DFT results

Task: estimate the HSE06 result for SrTi2Nb2O6 (P4/mmm).
Answer: calculated bandgap 0.00 eV

Task: estimate the r2SCAN with HSE06 band edges result for Zr on Y's site in xenotime YPO4 (I41/amd) (in the growth that favours it most).
Answer: defect formation enthalpy with the Fermi energy at midgap 0.33 eV

Task: estimate the r2SCAN result for hexagonal Ca-Rh-In-Sn compound Ca3RhIn3Sn2 (P-62m).
Answer: CIE 1976 lightness 79, a* (CIELAB colour) -2, b* 8 and chroma in the CIE L*a*b* colour space 8

Task: estimate the r2SCAN+U+rVV10 result for monoclinic PbMnH2Cl8 (C2/m).
Answer: mean atoms-in-molecules (AIM) charge on Pb 1.36 e, mean atoms-in-molecules (AIM) charge on Mn 1.66 e, mean atoms-in-molecules (AIM) charge on H 0.41 e and mean atoms-in-molecules (AIM) charge on Cl -0.48 e

Task: estimate the r2SCAN+rVV10 result for the (10-2) monoclinic Hg2SnS2Br2 surface (P2_1/c) (outermost layer S, subsurface Hg, S and Sn, from the bulk band edges).
Answer: valence band maximum below the vacuum level 5.55 eV

Task: estimate the r2SCAN result for trigonal Rh-In compound Rh2In3 (P-3m1).
Answer: Fermi-level density of states 0.64 per eV per atom

Q: What does r2SCAN give for La6Rh3Pd (P21/m)?
A: The Fermi-level density of states is 0.76 per eV per atom.

Task: estimate the r2SCAN result for monoclinic Sc-Co-Ga compound ScCoGa (C2/m).
Answer: cell volume per atom 15.8 Å³ per atom

Task: estimate the r2SCAN result for orthorhombic Mg-Pd-Pt compound Mg8Pd2Pt (Immm).
Answer: Fermi-level density of states 0.28 per eV per atom

Q: What does HSE06 give for trigonal lutetium gallium aluminum phosphide LuGa4AlP6 (P3m1)?
A: The cell volume per atom is 21.8 Å³ per atom.

Q: What does r2SCAN shifted to the HSE06 gap give for monoclinic YB5O9 (yttrium pentaborate) (P2_1/c)?
A: The long-wavelength refractive index is 1.69, the optical permittivity ε_opt is 2.86, the index of refraction at 589 nm is 1.70, the birefringence Δn at long wavelengths is 0.021, the Δn(589 nm) is 0.022 and the Abbe number (νd) is 77.

Task: estimate the r2SCAN result for HP-KB3O5 (C2/c).
Answer: me* 0.66 m0